Calculated properties

When CrF3 (chromium(III) fluoride) in R-3c is calculated with Boltzmann equation in r²SCAN+U, the mean width of the phonons, as a share of their frequency, in r2SCAN+U at 300 K is 1.1 %.